First-principles data

Task: estimate the HSE06 + SOC result for n-type carriers in Cd4TeSe3 (No. 215).
Answer: Seebeck coefficient at 900 K (doping 1e+18 per cm³) -360 μV/K and Seebeck coefficient at 900 K (doping 1e+19 per cm³) -177 μV/K

Q: What does derived from AMSET without the carriers' screening of phonons (r2SCAN's bands fitted to HSE06's, with spin-orbit coupling), and from the phonons' Boltzmann equation (r2SCAN+rVV10) give for AlCa3Sb3 (No. 62)?
A: The peak figure of merit with holes at 900 K for the lattice scaled from 300 K is 0.55.

Q: What does r²SCAN give for Pt2Rh5Mo2 (No. 12)?
A: The field gradient Vzz (Mo) is 1.08 ×10²¹ V/m², the quadrupole coupling size (Mo) is 0.577 MHz and the highest NQR line (Mo) is 0.165 MHz.

Task: estimate the r2SCAN+rVV10 result for Zn2KCs3Br8 (No. 164).
Answer: energy above hull 44 meV/atom, cohesive energy 2.94 eV/atom and density 3.81 g/cm³